When SrMgCo(PO$_4$)$_2$ (#2) is calculated with r2SCAN+U and HSE06, the vibrational frequency with the highest IR intensity is 1102 cm⁻¹, the maximum IR mode intensity is 806 km/mol, the summed IR intensity ΣI_IR is 8124 km/mol and the highest polar LO phonon frequency is 1171 cm⁻¹.
When AuPO$_4$ (#15) is calculated with r2SCAN, the vibrational frequency with the highest IR intensity is 961 cm⁻¹, the maximum IR mode intensity is 1832 km/mol, the summed IR intensity ΣI_IR is 5325 km/mol and the highest polar LO phonon frequency is 1115 cm⁻¹.
When BaSr4S5 (Immm) is calculated with r2SCAN+rVV10 and r2SCAN, the vibrational frequency with the highest IR intensity is 169 cm⁻¹, the maximum IR mode intensity is 997 km/mol, the summed IR intensity ΣI_IR is 3525 km/mol and the highest polar LO phonon frequency is 289 cm⁻¹.
When Mg$_2$HgCdS$_4$ (#121) is calculated with r2SCAN, the vibrational frequency with the highest IR intensity is 343 cm⁻¹, the maximum IR mode intensity is 881 km/mol, the summed IR intensity ΣI_IR is 2771 km/mol and the highest polar LO phonon frequency is 385 cm⁻¹.
When CoMoO3(SeO3)·H2O (P-1) is calculated with r2SCAN+U and HSE06, the vibrational frequency with the highest IR intensity is 3433 cm⁻¹, the maximum IR mode intensity is 2918 km/mol, the summed IR intensity ΣI_IR is 11538 km/mol and the highest polar LO phonon frequency is 3476 cm⁻¹.
When KLiSe (#129) is calculated with r2SCAN, the vibrational frequency with the highest IR intensity is 271 cm⁻¹, the maximum IR mode intensity is 354 km/mol, the summed IR intensity ΣI_IR is 589 km/mol and the highest polar LO phonon frequency is 388 cm⁻¹.
When Nd2TiO5 (Pnma) is calculated with r2SCAN, the vibrational frequency with the highest IR intensity is 270 cm⁻¹, the maximum IR mode intensity is 1736 km/mol, the summed IR intensity ΣI_IR is 8410 km/mol and the highest polar LO phonon frequency is 868 cm⁻¹.
When Ca2(BO3)Cl (P21/c) is calculated with r2SCAN, the vibrational frequency with the highest IR intensity is 1267 cm⁻¹, the maximum IR mode intensity is 1312 km/mol, the summed IR intensity ΣI_IR is 4352 km/mol and the highest polar LO phonon frequency is 1353 cm⁻¹.
We ran r2SCAN+rVV10 and r2SCAN on (ClO$_2$)GeF$_5$ (#20) and found that its vibrational frequency with the highest IR intensity is 714 cm⁻¹, its maximum IR mode intensity is 168 km/mol, its summed IR intensity ΣI_IR is 2217 km/mol and its highest polar LO phonon frequency is 1369 cm⁻¹.
When FePtSbO6 (P-31c) is calculated with r2SCAN+U and HSE06, the vibrational frequency with the highest IR intensity is 532 cm⁻¹, the maximum IR mode intensity is 3426 km/mol, the summed IR intensity ΣI_IR is 7462 km/mol and the highest polar LO phonon frequency is 699 cm⁻¹.
We ran r2SCAN on NaPr$_2$(SO$_4$)$_2$F$_3$ (#15) and found that its vibrational frequency with the highest IR intensity is 1069 cm⁻¹, its maximum IR mode intensity is 1698 km/mol, its summed IR intensity ΣI_IR is 8934 km/mol and its highest polar LO phonon frequency is 1240 cm⁻¹.
We ran r2SCAN on Sr2PdTeO6 (C2/m) and found that its vibrational frequency with the highest IR intensity is 634 cm⁻¹, its maximum IR mode intensity is 1403 km/mol, its summed IR intensity ΣI_IR is 6564 km/mol and its highest polar LO phonon frequency is 729 cm⁻¹.
When Sr$_2$(NO$_3$)(OH)$_3$ (#189) is calculated with r2SCAN, the vibrational frequency with the highest IR intensity is 1415 cm⁻¹, the maximum IR mode intensity is 2025 km/mol, the summed IR intensity ΣI_IR is 4335 km/mol and the highest polar LO phonon frequency is 3798 cm⁻¹.
When BaCu$_2$F$_8$ (#5) is calculated with r2SCAN, the vibrational frequency with the highest IR intensity is 634 cm⁻¹, the maximum IR mode intensity is 470 km/mol, the summed IR intensity ΣI_IR is 1817 km/mol and the highest polar LO phonon frequency is 686 cm⁻¹.
We ran r2SCAN on BaNd2BeO5 (P21/c) and found that its vibrational frequency with the highest IR intensity is 252 cm⁻¹, its maximum IR mode intensity is 943 km/mol, its summed IR intensity ΣI_IR is 7505 km/mol and its highest polar LO phonon frequency is 840 cm⁻¹.
When BiCoF6 (P-1) is calculated with r2SCAN+U and HSE06, the vibrational frequency with the highest IR intensity is 431 cm⁻¹, the maximum IR mode intensity is 881 km/mol, the summed IR intensity ΣI_IR is 3954 km/mol and the highest polar LO phonon frequency is 598 cm⁻¹.